{"formula": "VCoNiSi3", "sg": "R3m", "xc": "PET-OMat-S (machine-learned potential)", "unit cell volume (hexagonal axes, 18 atoms) [Å³]": 237.9}
{"formula": "Ta₂Se₅", "sg": "Pmmn", "xc": "r2SCAN+D3(BJ)", "unit cell volume [Å³]": 447.2, "number of formula units Z": 2, "volume per atom [Å³]": 31.94}
{"formula": "Cd₄CuAs₃", "sg": "P6̄m2", "xc": "GGA-PBEsol", "unit cell volume [Å³]": 171.7, "number of formula units Z": 1}
{"formula": "WTaSi₄", "sg": "Cmmm", "xc": "PET-MAD-S 1.6 (machine-learned potential)", "unit cell volume (Z = 2) [Å³]": 165.6, "volume per atom [Å³]": 13.80}
{"formula": "Cu₅CoRu₂", "sg": "P3m1", "xc": "PET-OMat-S (machine-learned potential)", "unit cell volume (8 atoms) [Å³]": 99.28, "volume per atom [Å³]": 12.41}
{"formula": "Pt₂GeSi", "sg": "P4mm", "xc": "MACE-MPA-0 (machine-learned potential)", "unit cell volume [Å³]": 61.19, "number of atoms in the cell": 4}
{"formula": "BeBa₃N₂O", "sg": "P4/mmm", "xc": "SevenNet-0 (machine-learned potential)", "unit cell volume [Å³]": 149.9, "number of formula units Z": 1}
{"formula": "RhMgF₆", "sg": "P3", "xc": "GGA-PBEsol", "unit cell volume [Å³]": 302.3, "number of atoms in the cell": 24}
{"formula": "Cs2SrNb6Cl18", "sg": "R-3", "xc": "r2SCAN+rVV10", "unit cell volume (hexagonal axes) [Å³]": 2029, "number of formula units Z": 3}
{"formula": "rock-salt YN", "sg": "Fm-3m", "xc": "r2SCAN meta-GGA", "unit cell volume (Z = 4) [Å³]": 117.4}
{"formula": "HgSnBi2", "sg": "I-42d", "xc": "PET-OMAD-S (machine-learned potential)", "unit cell volume [Å³]": 602.1, "number of atoms in the cell": 16}
{"formula": "Rh₃Pd", "sg": "P6̄m2", "xc": "GGA-PBEsol", "unit cell volume (Z = 1) [Å³]": 55.26, "volume per atom [Å³]": 13.82}
{"formula": "LiNaAs₂Se₄", "sg": "Cm", "xc": "GGA-PBEsol", "unit cell volume [Å³]": 357.6, "number of formula units Z": 2, "volume per atom [Å³]": 22.35}
{"formula": "3R-ScCuO₂", "xc": "GGA-PBE", "unit cell volume (hexagonal axes) [Å³]": 156.2, "number of formula units Z": 3}
{"formula": "CsCl-type RuTi", "xc": "PET-OMAD-S (machine-learned potential)", "unit cell volume [Å³]": 28.21, "number of formula units Z": 1}
{"formula": "AlAu₇", "sg": "Fm3̄m", "xc": "r2SCAN+SOC", "unit cell volume [Å³]": 546.5, "number of atoms in the cell": 32, "volume per atom [Å³]": 17.08}
{"formula": "Nb₂ZrN", "sg": "P4/nmm", "xc": "r2SCAN meta-GGA", "unit cell volume [Å³]": 123.0, "number of atoms in the cell": 8}
{"formula": "SnPt₂Er", "sg": "P6₃/mmc", "xc": "r2SCAN meta-GGA", "unit cell volume (8 atoms) [Å³]": 158.3, "volume per atom [Å³]": 19.79}
{"formula": "ZrGa2", "sg": "Cmmm", "xc": "r2SCAN meta-GGA", "unit cell volume [Å³]": 212.4, "number of formula units Z": 4}
{"formula": "AuNb₂Ti", "sg": "Ama2", "xc": "r2SCAN meta-GGA", "unit cell volume (Z = 4) [Å³]": 277.3}
{"formula": "Al₃NiZn₂O₈", "sg": "R3m", "xc": "r2SCAN+U", "unit cell volume (hexagonal axes) [Å³]": 406.6, "number of formula units Z": 3}
{"formula": "Sn₃Au₄MgSr₂", "sg": "P4̄m2", "xc": "r2SCAN meta-GGA", "unit cell volume [Å³]": 246.2, "number of formula units Z": 1, "volume per atom [Å³]": 24.62}
{"formula": "CoPt2", "sg": "Immm", "xc": "HSE12s", "unit cell volume (6 atoms) [Å³]": 88.47}
{"formula": "AlAsO₄", "sg": "I4₁md", "xc": "r2SCAN meta-GGA", "unit cell volume [Å³]": 215.0, "number of atoms in the cell": 24}